Calculated properties

formula & symmetry & system & theory & theoretical min. direct gap [eV] \\
\hline
molybdenum dinitride & No. 194 & +2.4% uniaxial strain along [1-100] & HSE06 hybrid DFT & 1.489 \\